| compound | space group | functional | result |
|---|---|---|---|
| triclinic Sc$_4$(SO$_4$)$_5$(S$_2$O$_3$) | P1 | r²SCAN | volume of the unit cell (Z = 1) 499.8 Å³ |
| orthorhombic KGdHgTe$_3$ | Cmcm | r2SCAN+rVV10 | cell volume V 811.2 Å³; number of formula units Z 4 |
| monoclinic CsUVO$_6$ | P2$_1$/c | r²SCAN | unit cell volume 635.0 Å³; number of atoms in the cell 36; volume per atom 17.64 Å³ |
| BaHf(AsO4)2 | C2/m | r²SCAN | cell volume V 381.4 Å³; number of formula units Z 2 |
| MgSc4Zr | P4/mmm | optB88-vdW | unit cell volume (6 atoms) 140.1 Å³; volume per atom 23.35 Å³ |
| La2AgAuGa4 | Amm2 | r²SCAN | conventional cell volume 338.5 Å³; number of formula units Z 2; volume per atom 21.16 Å³ |
| cubic Zr$_3$TiSe | Pm$\bar{3}$m | r²SCAN | unit cell volume (Z = 1) 121.6 Å³ |
| CuVO3 | Im-3 | GGA-PBEsol | volume of the conventional unit cell (40 atoms) 370.7 Å³ |